Calculated properties

crystal  space group  system  method  longest Mo bond length in the first coordination shell [Å]  ΔV/V_0 [%]
Nb4ReMo  Cmmm  at 3 GPa  r²SCAN  2.759  -1.312